Computed values

When ordered SrSnAs0.5P0.5 in P4mm is calculated with PBEsol + spin-orbit coupling, the room-temperature resistivity is 39 micro-ohm cm.
When BaNi2Si2 in C2/m is calculated with r2SCAN, the room-temperature resistivity is 27 micro-ohm cm.